First-principles data

the study of a defect (r2SCAN, against HSE06's band edges, with one trapped carrier's self-interaction removed) gives a boron-on-silicon substitution in 24R-carborundum a dopant E_form (mid-gap Fermi level) of 1.64 eV.